Task: estimate the r²SCAN result for MoRh<sub>6</sub>Ga (space group #123).
Answer: bulk modulus 265 GPa

Task: estimate the r2SCAN+rVV10 result for BaSb (space group P-6m2).
Answer: isochoric specific heat at 298 K 0.189 J/(g K)

Q: What does r²SCAN give for CdSe (space group Fm-3m)?
A: The colour CIELAB (L*) is 65, the colour CIELAB (a*) is -2, the colour CIELAB (b*) is -2 and the colour CIELAB (C*) is 3.

Task: estimate the HSE result for Zn2InNO2 (space group Cmc21).
Answer: calculated smallest direct gap 1.679 eV

Task: estimate the LDA result for SrNi<sub>2</sub>O<sub>3</sub> (space group #65) (remark: doubtful).
Answer: magnetic moment 0.1 μB per atom

Q: What does r2SCAN+U give for Li<sub>6</sub>NiF<sub>8</sub> (space group #225)?
A: The field gradient Vzz (Li) is 0.051 ×10²¹ V/m², the field gradient's asymmetry (Li) is 0.83, the quadrupole coupling size (Li) is 0.049 MHz, the highest NQR line (Li) is 0.027 MHz and the field gradient Vzz (Ni) is 0.00 ×10²¹ V/m².

Q: What does HSE give for InRuO<sub>4</sub> (space group #14)?
A: The calculated band gap is 1.8 eV.

Q: What does r2SCAN+rVV10 give for the Ni(111)–antifluorite-structured Na<sub>2</sub>O(110) interface?
A: The spacing is 2.32 Å.

Q: What does GGA-PBEsol give for Ca<sub>6</sub>ZrO<sub>8</sub> (space group #225)?
A: The shear modulus (Hill average) is 71.81 GPa, the Young's modulus (Hill average) is 176.0 GPa, the elastic constant C11 is 200.3 GPa, the elastic constant C12 is 59.92 GPa and the elastic constant C44 is 72.91 GPa.

Task: estimate the HSE result for PbTi<sub>3</sub>O<sub>7</sub> (space group #11).
Answer: electronic permittivity 5.40, refractive index 2.32, birefringence 0.078, reflectance below the gap 0.159 and electronic polarisability 19.0 Å³ per formula unit

Task: estimate the HSE result for LaZrF<sub>7</sub> (space group #4).
Answer: calculated least direct gap 8.61 eV and calculated band gap with spin-orbit coupling 8.57 eV

Q: What does r2SCAN+SOC give for holes in Ag2S (space group P212121) (remark: The undoped crystal's own electrons and holes change the coefficient by 10 μV/K or more up to 10²⁰ per cm³ at 300 K, up to 10²⁰ at 600 K and up to 10²⁰ at 900 K, and the second set's often at heavier doping and lower temperature too. Those values, of which some even have their sign reversed, hang on the overlap, and on giving electrons and holes the same relaxation time. r2SCAN can close a real gap. HSE06 gives these bands a gap of 0.11 eV)?
A: The highest power factor over relaxation time (with a coefficient of at least 100 microvolt per K, 300 K) is 4.4 ×10¹⁰ W/(m K² s) and the highest power factor over relaxation time (with a coefficient of at least 100 microvolt per K, 600 K) is 19 ×10¹⁰ W/(m K² s).

Task: estimate the r²SCAN result for Ac<sub>2</sub>SiO<sub>4</sub>(CO<sub>3</sub>) (space group #2).
Answer: formation energy -3.1 eV per atom

Task: estimate the PET-OMat-S (machine-learned potential) result for La<sub>2</sub>IrAg (space group #11).
Answer: bulk modulus 51 GPa

Q: What does HSE give for Li<sub>3</sub>UNp<sub>2</sub>S<sub>6</sub> (space group #12)?
A: The calculated least direct gap is 0.77 eV.

Task: estimate the r2SCAN+rVV10 result for C12H14B2F8N2 (space group P21/c).
Answer: energy above hull 156 meV/atom, cohesive energy 4.97 eV/atom and density 1.79 g/cm³

Q: What does r2SCAN+rVV10 give for Hf<sub>3</sub>AlN(001) grown on Sr<sub>3</sub>P<sub>4</sub>(110)?
A: The shortest distance across is 2.52 Å and the interface dipole is 1.95 eV.

Task: estimate the r²SCAN result for CaTiIr (space group P4/nmm).
Answer: magnetic moment 0.1 μB per atom

Task: estimate the r²SCAN result for Li<sub>2</sub>NpPuN<sub>4</sub> (space group #119).
Answer: nearest neighbours (Np–N) 2.16 Å, nearest neighbours (Li–N) 2.20 Å and nearest neighbours (Pu–N) 2.26 Å

Q: What does r²SCAN give for Ni4Au2CuAgPb8 (space group C2/m) (at 2 GPa)?
A: The calculated band gap is 0.0 eV.

Q: What does r²SCAN give for MnSc<sub>2</sub>HfS<sub>6</sub> (space group #146) (at 300 K)?
A: The lattice thermal conductivity within one 100 nm grain (a) is 1.7 W/(m K), the lattice thermal conductivity within one 100 nm grain (b) is 1.7 W/(m K) and the lattice thermal conductivity within one 100 nm grain (c) is 2.0 W/(m K).

Q: What does r²SCAN give for Y<sub>2</sub>MnS<sub>4</sub> (space group #227) (remark: doubtful: it includes the strain energy of another functional's geometry)?
A: The formation energy is -2.0 eV per atom.

Task: estimate the r2SCAN+SOC result for holes in Ba<sub>4</sub>Nb<sub>2</sub>O<sub>9</sub> (space group #164).
Answer: Seebeck coefficient at 900 K (doping 1e+18 per cm³) 847 μV/K, Seebeck coefficient at 900 K (doping 1e+19 per cm³) 649 μV/K, Seebeck coefficient at 900 K (doping 1e+20 per cm³) 451 μV/K and Seebeck coefficient at 900 K (doping 1e+21 per cm³) 255 μV/K

Task: estimate the strained cells' levels (r2SCAN, without spin-orbit coupling) result for MgAs4 (space group P41212) (temperature: 900, bands: hse06, carriers: electrons, doping: 19).
Answer: electrons' deformation potential 1.5 eV

Q: What does r²SCAN give for YAgAl3 (space group I4mm)?
A: The interband ε2 (0.5 eV) is 16, the interband ε2 (0.75 eV) is 63, the interband ε2 (1 eV) is 30, the interband ε2 (1.25 eV) is 30, the interband ε2 (1.5 eV) is 33 and the interband ε2 (2 eV) is 27.

Task: estimate the r²SCAN result for Sr<sub>4</sub>MgAu (space group #11).
Answer: site moments (Mg) 0.06 μB

Task: estimate the r2SCAN+SOC result for holes in YBi<sub>2</sub>O<sub>4</sub>Br (space group #123).
Answer: Seebeck coefficient at 600 K (doping 1e+18 per cm³) 686 μV/K, Seebeck coefficient at 600 K (doping 1e+19 per cm³) 488 μV/K, Seebeck coefficient at 600 K (doping 1e+20 per cm³) 295 μV/K and Seebeck coefficient at 600 K (doping 1e+21 per cm³) 132 μV/K

Task: estimate the r2SCAN+rVV10 with HSE06 band edges result for P4/nmm LaOCl(001) on Fm-3m Li2S(111).
Answer: valence offset (film less substrate) -2.88 eV and conduction offset (film less substrate) -1.60 eV

Q: What does r2SCAN+U give for BaCeCl4 (space group C2/c)?
A: The electrons per atom (filled shells, Ba 5p) is 5.7, the band centre from the valence band top (filled shells, Ba 5p) is -15.43 eV, the electrons per atom (filled shells, Ce 5d) is 1.5, the band centre from the valence band top (filled shells, Ce 5d) is -4.19 eV, the electrons per atom (filled shells, Ce 4f) is 1.3 and the band centre from the valence band top (filled shells, Ce 4f) is -0.99 eV.

Task: estimate the r2SCAN+rVV10 result for K<sub>4</sub>OBr<sub>2</sub> (space group #139).
Answer: field gradient Vzz (O) 1.14 ×10²¹ V/m², field gradient's asymmetry (O) 0.00, quadrupole coupling size (O) 0.708 MHz, highest NQR line (O) 0.212 MHz, field gradient Vzz (Br) -2.07 ×10²¹ V/m² and field gradient's asymmetry (Br) 0.00

Q: What does r²SCAN give for filled skutterudite SrFe<sub>4</sub>Sb<sub>12</sub>?
A: The mean linear thermal expansion (1000 K) is 14.2 ppm/K and the mean linear thermal expansion (1300 K) is 14.2 ppm/K.

Q: What does r2SCAN+U+rVV10 give for molybdenum(V) fluoride (space group #57)?
A: The Neel temperature is 5.1 K, the mean field temperature is 38 K, the Curie Weiss temperature is -38 K, the magnon bandwidth is 20 meV, the fastest magnon speed is 8.5 km/s and the slowest magnon speed is 0.75 km/s.